Simulation summary

compound	symmetry	system	method	electronic heat capacity coefficient [mJ/(mol K²)]
Nb1 Rh5	-	(100) slab, thickness ≈ 8 Å, Hf substituted for the outermost Nb	PBEsol+DMFT	24.402
paramontroseite VO2	Pnma	+2% uniaxial strain along [001], other dimensions held	PBEsol+DMFT	28.665
Co6 Mn1 Sc4 Ti1	P-3m1, No. 164	-	PBEsol+DMFT	59.66
S3 Se3 Ti2 V1	P3m1, No. 156	-	PBEsol+DMFT	18.936